First-principles data

C4H12N2S2Zn (space group C2/c)
functional: r2SCAN+rVV10
bulk over shear modulus: 2.53
longitudinal sound speed: 3.16 km/s
transverse sound speed: 1.61 km/s
mean sound speed: 1.80 km/s
Debye temperature: 251 K
minimum lattice thermal conductivity: 0.78 W/(m K)

Pd3Sb2Y (space group C2/m)
functional: r2SCAN
mean Bader basin volume (Y): 16.8 Å³
mean Bader basin volume (Pd): 19.6 Å³
mean Bader basin volume (Sb): 23.1 Å³